First-principles data

r2SCAN run on tetragonal Ga2Pd2Mg (No. 127) finished: average interband ε₂ between 800 and 2500 nm = 35
r2SCAN run on BaPdHfSe3 (Cmcm) finished: formation energy relative to the convex hull = 98 meV atom⁻¹, crystal binding energy relative to isolated atoms = 4.87 eV atom⁻¹, D_calc = 7.59 g/cc, formation energy with SOC = -1.519 eV atom⁻¹